First-principles data

r2SCAN+U gives Rb2InNpBr6 (P21/c) a formation energy of -1.75 eV per atom. r²SCAN predicts that Li$_{2}$UTi$_{2}$Se$_{6}$ (No. 12) has a volume of 22.3 Å³ per atom. r²SCAN gives BaLaZrN$_{3}$ (No. 11) a rms displacement at 298 K (Zr, a) of 0.073 Å, a rms displacement at 298 K (Zr, b) of 0.063 Å, a rms displacement at 298 K (Zr, c) of 0.064 Å, a rms displacement at 298 K (N, a) of 0.086 Å, a rms displacement at 298 K (N, b) of 0.099 Å and a rms displacement at 298 K (N, c) of 0.094 Å. HSE06 gives Rb$_{2}$SnSe$_{2}$S (No. 2) a theoretical least direct gap of 3.01 eV, a theoretical band gap with spin-orbit coupling of 2.87 eV and a theoretical least direct gap with spin-orbit coupling of 2.94 eV. r2SCAN with HSE06 band edges gives a Ba-on-Sr antisite defect in Ba$_{3}$SrZn$_{2}$W$_{2}$O$_{12}$ (No. 160) (in the growth environment that most promotes this defect) (remark: further charges may be stable) a formation energy with Fermi level in mid gap of 0.04 eV. r2SCAN + spin-orbit coupling gives valence-band holes in tetragonal potassium hexachlorostannate(IV) a Seebeck coefficient at 600 K (doping 1e+18 per cm³) of 790 μV/K, a Seebeck coefficient at 600 K (doping 1e+19 per cm³) of 592 μV/K, a Seebeck coefficient at 600 K (doping 1e+20 per cm³) of 394 μV/K and a Seebeck coefficient at 600 K (doping 1e+21 per cm³) of 203 μV/K. OFR2 predicts that CdScPdNi (No. 215) (remark: doubtful: it includes the strain energy of another functional's geometry) has a formation energy of -0.46 eV per atom. r²SCAN predicts that CaZnGeO$_{4}$ (No. 63) has a quadrupole coupling size (Zn) of 19.7 MHz, a highest NQR line (Zn) of 5.32 MHz, a field gradient Vzz (Ge) of 3.79 ×10²¹ V/m², a field gradient's asymmetry (Ge) of 0.52, a quadrupole coupling size (Ge) of 17.9 MHz and a highest NQR line (Ge) of 2.92 MHz.